Simulation summary

When DyPdTl [P-62m] is calculated with r²SCAN, the bulk modulus is 94 GPa.

When PdCuAuIn [Pmmm] is calculated with r²SCAN, the bulk modulus is 142 GPa.

When FeCrTeO6 [P-421m] is calculated with r²SCAN, the bulk modulus is 211 GPa.

When Sr2ZrPd3Sb4 [P-4m2] is calculated with r²SCAN, the bulk modulus is 79 GPa.

We ran r²SCAN on Cu2ScInO4 [P-3m1] and found that its bulk modulus is 145 GPa.

When Cu6ZrWS8 [F-43m] is calculated with r²SCAN, the bulk modulus is 43 GPa.

We ran r²SCAN on Cu6MnWSe8 [P-4m2] and found that its bulk modulus is 37 GPa.

When Pb2CdSeS2 [C2/c] is calculated with PBEsol (remark: doubtful: it relaxed to a cell whose proportions differ from the given one's by over 8%), the bulk modulus is 61 GPa.